When SrPaNb2O8 (I-4) is calculated with DFT-HSE06, the theoretical minimum vertical gap between the valence and conduction bands is 2.33 eV.

We ran r²SCAN+rVV10 on Ba2SrAg3Bi4 (P-4m2) (remark: metallic, and in good metals electrons carry most of the heat) and found that its K/μ is 2.56, its longitudinal sound velocity is 2.90 km/s, its transverse sound velocity is 1.47 km/s, its average elastic wave velocity vm is 1.65 km/s, its Debye temperature TD is 155 K and its κph,min is 0.32 W/m-K.

We ran PET-OMat-S (machine-learned potential) on VPt8 (I4/mmm) and found that its Voigt–Reuss–Hill shear modulus is 71.53 GPa, its modulus of elasticity (Hill average) is 195.3 GPa, its second-order elastic constant C11 is 340.4 GPa, its second-order elastic constant C12 is 164.4 GPa, its second-order elastic constant C13 is 214.4 GPa and its second-order elastic constant C33 is 300.6 GPa.

We ran DFT-r2SCAN on Sc3AuSi3 (Pnma, orthorhombic) and found that its theoretical VBM–CBM gap is 0.00 eV.